Simulation summary

compound  space group  theory  remark  result
ScGeIO$_6$  P312  MS-B86bl  doubtful: the cell's symmetry or starting geometry may have kept it from a lower structure  unit cell volume 121.7 Å³; number of atoms in the cell 9
ZnHf  Cmcm  DFT (r2SCAN)  -  unit cell volume 144.9 Å³; number of atoms in the cell 8
MgHg5S2Te4  P3m1  TM  -  unit cell volume 376.3 Å³; number of formula units Z 1
Au$_2$CaSrAs$_2$  P$\bar{3}$m1  DFT (r2SCAN)  -  unit cell volume 141.1 Å³; number of formula units Z 1